Computed values

When the Zr-Ti-Rh compound ZrTiRh (P4/nmm) is calculated with r2SCAN, the bulk resistivity times mean free path along the axis where the product is largest is 29.0 ×10⁻¹⁶ Ω m².
When the Nb-Mo compound NbMo₈ (I4/mmm) is calculated with r2SCAN, the bulk resistivity times mean free path along the axis where the product is largest is 8.13 ×10⁻¹⁶ Ω m².
When yttrium manganese carbide (Y₂MnC₂) (Pnma) is calculated with r2SCAN, the bulk resistivity times mean free path along the axis where the product is largest is 147 ×10⁻¹⁶ Ω m².
When InP3 (R-3m) is calculated with r2SCAN, the bulk resistivity times mean free path along the axis where the product is largest is 93.4 ×10⁻¹⁶ Ω m².
When HfTiPdCu (P4mm) is calculated with r2SCAN, the bulk resistivity times mean free path along the axis where the product is largest is 14.3 ×10⁻¹⁶ Ω m².
We ran r2SCAN on the Ta-V-Pd-Au compound TaVPdAu (P4mm) and found that its bulk resistivity times mean free path along the axis where the product is largest is 57.4 ×10⁻¹⁶ Ω m².
When the Ba-Sn compound BaSn₅ (Immm) is calculated with r2SCAN, the bulk resistivity times mean free path along the axis where the product is largest is 32.9 ×10⁻¹⁶ Ω m².
We ran r2SCAN on the Cu-Zn compound Cu₅Zn₄ (I4/mmm) and found that its bulk resistivity times mean free path along the axis where the product is largest is 7.44 ×10⁻¹⁶ Ω m².
When yttrium rhodium silicide (YRh₂Si) (P6₃/mmc) is calculated with r2SCAN, the bulk resistivity times mean free path along the axis where the product is largest is 59.4 ×10⁻¹⁶ Ω m².
We ran r2SCAN on the Y-Pt-In compound Y₂Pt₉In (P4/mmm) and found that its bulk resistivity times mean free path along the axis where the product is largest is 15.3 ×10⁻¹⁶ Ω m².
When barium gold tin antimonide (BaAu₄SnSb₂) (P4/mmm) is calculated with r2SCAN+rVV10, the bulk resistivity times mean free path along the axis where the product is largest is 28.0 ×10⁻¹⁶ Ω m².
When Sc₂V₂Ge₂N (I4/mmm) is calculated with r2SCAN, the bulk resistivity times mean free path along the axis where the product is largest is 53.9 ×10⁻¹⁶ Ω m².
When Ba₂SnGeTe₅ (Cmc2₁) is calculated with r2SCAN+rVV10, the bulk resistivity times mean free path along the axis where the product is largest is 209 ×10⁻¹⁶ Ω m².
We ran r2SCAN on the Sc-Mg-Ga compound Sc₂MgGa₉ (P4/mmm) and found that its bulk resistivity times mean free path along the axis where the product is largest is 10.6 ×10⁻¹⁶ Ω m².
We ran r2SCAN on the Y-Rh-Pd compound Y₂Rh₂Pd (P4/mbm) and found that its bulk resistivity times mean free path along the axis where the product is largest is 31.1 ×10⁻¹⁶ Ω m².
We ran r2SCAN on YRhSi (P21/c) and found that its bulk resistivity times mean free path along the axis where the product is largest is 42.5 ×10⁻¹⁶ Ω m².